compound  symmetry  system  theory  remark  substitution energy [eV]
Cs2SbOF5  I4mm  K substituting for Cs, 1 in 8  HSE06  -  0.2
ZrNiCuAl  F-43m  Au substitutional on Cu, 1/8 substitution  PBEsol  -  0.0
Nb2MoSe2Te4  P3m1  Bi substitutional on Te (site 3 of 4), 1/16 substitution  rVV10  -  0.9
Zn2Sn2P3Sb  C2  Se substituting for Sb, 1 in 4  PBEsol  -  -0.3
La6In2NO  Fm-3m  Zn substitutional on In, 1/8 substitution  HSE06  doubtful: it includes the strain energy of another functional's geometry  1.3
CeIrIn5  P4/mmm  Sn substitutional on In (12-fold site), 1/20 substitution  r2SCAN  doubtful: it includes the strain energy of another functional's geometry  0.0
SnGeSi10  Pmm2  Pb substitutional on Si (site 8 of 10), 1/20 substitution  rSCAN  doubtful: it includes the strain energy of another functional's geometry  1.1
ScNi2Al  Fm-3m  Cu substituting for Ni, 1 in 16  r2SCAN  -  0.4
RhIrAl4  P4/mmm  Ni substituting for Rh, 1 in 4  vdW-DF2  doubtful: it includes the strain energy of another functional's geometry  0.9
α-Na2UO4  -  Sr substitutional on Na, 1/8 substitution  OFR2  -  -2.2
Ta4GaTe4Se4  F-43m  Pb substituting for Ga, 1 in 4  PET-MAD-S 1.6 (machine-learned potential)  -  1.4
TiCu2Al  Fm-3m  Si substituting for Al, 1 in 8  LDA  doubtful: it includes the strain energy of another functional's geometry  0.4
cubic CaSiO3 perovskite  Pm-3m  Re substituting for Si, 1 in 8  LDA  -  6.3
ZrCoSi2  Immm  vanadium substitutional on Zr (14-fold site), 1/8 substitution  PBEsol  doubtful: it relaxed to a cell whose proportions differ from the given one's by over 8%  2.8
NbMoSe3Te  P-3m1  Bi substitutional on Se (site 3 of 3), 1/18 substitution  optB88-vdW  doubtful: it includes the strain energy of another functional's geometry  2.0
Y2Cu4AlGe3  C222  Sb substitutional on Ge (5-fold site), 1/9 substitution  HSE06  -  0.0